DFT results

When CdI [P2_1/m] is calculated with r²SCAN+D4, the total spin moment is 0.00 μB per formula unit.
When MnO9Sr3Ti2 [P-3m1] is calculated with r²SCAN+U, the total spin moment is 0.00 μB per formula unit.